{"compound": "Na3MoBr8", "space_group": "C222, orthorhombic", "method": "HSE06", "theoretical band gap [eV]": 0.00}
{"compound": "Ta4W2Al3C3", "space_group": "C2/c, monoclinic", "method": "r²SCAN", "theoretical band gap with spin-orbit coupling [eV]": 0.00}
{"compound": "YW3B4", "space_group": "Pmm2, orthorhombic", "method": "r²SCAN", "interband ε2 (0.5 eV)": 59, "interband ε2 (0.75 eV)": 39, "interband ε2 (1 eV)": 26, "interband ε2 (1.25 eV)": 25, "interband ε2 (1.5 eV)": 27, "interband ε2 (2 eV)": 29}
{"compound": "Ca2Ru3O8", "space_group": "C2/m", "method": "HSE06", "remark": "doubtful: the cell isn't fully relaxed", "theoretical band gap [eV]": 0.63}
{"compound": "PdSi2", "space_group": "Cmce", "method": "r²SCAN", "states at the Fermi level [per eV per atom]": 0.33}
{"compound": "cubic LiI(110)/monoclinic Cu2SnS3(010) interface", "method": "r2SCAN+rVV10", "work of separation [J/m²]": 0.446, "shortest distance across [Å]": 2.35, "interface dipole [eV]": -0.434}
{"compound": "LaIr4Ge2", "space_group": "P4_2/mnm, tetragonal", "method": "r²SCAN", "states at Fermi level with spin-orbit coupling [per eV per atom]": 0.42}
{"compound": "BaLuTe2", "space_group": "P4/mmm", "method": "GGA-PBEsol", "energy of formation [eV/atom]": -1.24}